Co2Ta3Ti (Fmm2, No. 42)
functional: r2SCAN
width of hyperbolic range: 0.00 eV
mean interband ε2 from 800 to 2500 nm: 59

normal spinel magnesium indium sulfide(310)
functional: r2SCAN
surface energy: 0.58 J/m²

O2PbSr (Pmmn, No. 59)
functional: r2SCAN
lowest optical phonon at the zone centre (negative if imaginary): 20.85 cm⁻¹
mean electronic relative permittivity: 4.485
long-wavelength refractive index (mean over directions): 2.118

Au7Bi2Ga2Mg (C2/m, No. 12)
functional: r2SCAN
resistivity times mean free path along worst axis: 25.4 ×10⁻¹⁶ Ω m²